Within r2SCAN+rVV10, C21H14BrClN2 [P-1] is found to have a hull distance of 283 meV atom⁻¹, a cohesive energy (E_coh) of 5.27 eV per atom and a theoretical density of 1.66 g cm⁻³.
Within WC, tetragonal NbVF6 [I4/mmm, tetragonal] ((001)-plane biaxial strain: +4.5%, cell clamped out of plane) is found to have a total magnetic moment per atom of 0.0 Bohr magnetons per atom.
the (100) tetragonal In2GaTe2Se surface [I4mm, tetragonal] (thickness t = 8.4 Å) was studied in HISS, where its work function Φ equals 4.7 eV.
The C–La complex (C_O–La_Hf) in monoclinic HfO2 [P21/c, monoclinic] was studied in r²SCAN (remark: the host may rearrange around C_O–La_Hf(+5); C_O–La_Hf(+5) may not be converged), where its metastable (4+/5+) thermodynamic transition level above the valence band edge equals 2.08 eV.